First-principles data

Task: estimate the r2SCAN+rVV10 result for AgC3N2H6S (P-1).
Answer: elastic constant (C11) 33.0 GPa, elastic constant (C12) 11.3 GPa, elastic constant (C13) 15.6 GPa, elastic constant (C22) 30.3 GPa, elastic constant (C23) 13.5 GPa and elastic constant (C33) 24.0 GPa

Task: estimate the r²SCAN result for Mn2AlB2 (manganese aluminum boride) (P4/mbm, No. 127).
Answer: elastic constant (C11) 505 GPa, elastic constant (C12) 142 GPa, elastic constant (C13) 103 GPa, elastic constant (C33) 481 GPa, elastic constant (C44) 203 GPa and elastic constant (C66) 189 GPa

Task: estimate the r²SCAN result for LaCoGa2 intermetallic (Cmmm, No. 65).
Answer: elastic constant (C44) 39.7 GPa, elastic constant (C55) 35.6 GPa and elastic constant (C66) 47.4 GPa

Q: What does r²SCAN give for Ta6C3N (R3, No. 146)?
A: The elastic constant (C15) is 2.1 GPa.

Task: estimate the r2SCAN+rVV10 result for Ba2Rh2Sb (C2/c).
Answer: elastic constant (C46) 3.9 GPa

Task: estimate the r²SCAN result for CsTbP4O12 (P2_1, No. 4).
Answer: elastic constant (C11) 106 GPa, elastic constant (C12) 43.9 GPa, elastic constant (C13) 33.9 GPa, elastic constant (C22) 101 GPa, elastic constant (C23) 39.4 GPa and elastic constant (C33) 84.4 GPa

Q: What does r2SCAN+rVV10 give for C4H2CdN2O2 (C2/c)?
A: The elastic constant (C44) is 18.3 GPa, the elastic constant (C55) is 27.3 GPa, the elastic constant (C66) is 5.5 GPa, the elastic constant (C15) is -6.0 GPa, the elastic constant (C25) is -20.8 GPa and the elastic constant (C35) is -24.3 GPa.

Q: What does r2SCAN+U give for Ba2MgMo4O10(SeO3)4 (P1, No. 1)?
A: The elastic constant (C24) is -7.9 GPa, the elastic constant (C25) is -0.6 GPa, the elastic constant (C26) is -2.2 GPa, the elastic constant (C34) is -0.8 GPa, the elastic constant (C35) is 5.7 GPa and the elastic constant (C36) is -2.8 GPa.

Task: estimate the r²SCAN result for Sc3IrGa2Al3 (P-62m).
Answer: elastic constant (C11) 196 GPa, elastic constant (C12) 52.4 GPa, elastic constant (C13) 72.1 GPa, elastic constant (C33) 209 GPa and elastic constant (C44) 96.5 GPa

Task: estimate the r²SCAN result for Ti7P4 (titanium phosphide) (C2/m, No. 12).
Answer: elastic constant (C11) 263 GPa, elastic constant (C12) 111 GPa, elastic constant (C13) 129 GPa, elastic constant (C22) 244 GPa, elastic constant (C23) 107 GPa and elastic constant (C33) 244 GPa

Q: What does r²SCAN give for Hf2Fe2RhIrAl2 (P-4m2)?
A: The elastic constant (C11) is 374 GPa, the elastic constant (C12) is 122 GPa, the elastic constant (C13) is 126 GPa, the elastic constant (C33) is 370 GPa, the elastic constant (C44) is 126 GPa and the elastic constant (C66) is 122 GPa.

Q: What does r²SCAN give for Pd6Cu5Te (palladium copper telluride) (Immm, No. 71)?
A: The elastic constant (C44) is 75.6 GPa, the elastic constant (C55) is 47.3 GPa and the elastic constant (C66) is 83.0 GPa.